r²SCAN predicts that La$_2$YIn (P4/mmm) has a spectral extent of optical hyperbolicity of 0.00 eV and an average interband ε₂ between 800 and 2500 nm of 44.
r²SCAN gives ScZr$_5$C$_6$ (C2/m) a spectral extent of optical hyperbolicity of 0.00 eV and an average interband ε₂ between 800 and 2500 nm of 25.